Simulation summary

When grossite (CaAl$_{4}$O$_{7}$) is calculated with r²SCAN+rVV10, the conventional cell volume is 591.8 Å³ and the number of atoms in the cell is 48.

We ran r2SCAN on YMoFe in R$\bar{3}$m and found that its conventional cell volume (hexagonal axes) is 991.4 Å³ and its number of atoms in the cell is 54.

When Pt$_{8}$Sn in I4/mmm is calculated with SG4, the conventional cell volume (Z = 2) is 277.0 Å³.

When Zn(OH)F in P$\bar{3}$m1 is calculated with HSE06+D3, the conventional cell volume (8 atoms) is 76.16 Å³.